First-principles data

- fcc metallic silver: PBE unit cell volume 71.30 Å³, number of atoms in the cell 4
- tetragonal CCr2Li2S (space group P4mm): MACE-MPA-0 (machine-learned potential) unit cell volume 77.24 Å³, number of atoms in the cell 6
- tetragonal DyGe2Pt2 (space group I4/mmm): r2SCAN+rVV10 unit cell volume 181.7 Å³, number of atoms in the cell 10, volume per atom 18.17 Å³
- tetragonal InRbS2 (space group I4/mcm): r²SCAN unit cell volume (Z = 4) 445.4 Å³